Computed values

compound & space group & method & remark & total spin moment [μB/formula unit] \\
\hline
Mg2As2O7·2H2O & P2_1/c, #14 & DFT-r2SCAN & - & 0.00 \\
C4H12Br4FeP & F-43m, #216 & DFT (LDA) & other calculations of this phase find no net moment & 5.00 \\
B2MgS4 & Imma, #74 & DFT-r2SCAN & - & 0.00 \\
Co2CuTa & P4/mmm, #123 & revPBE & - & 0.21 \\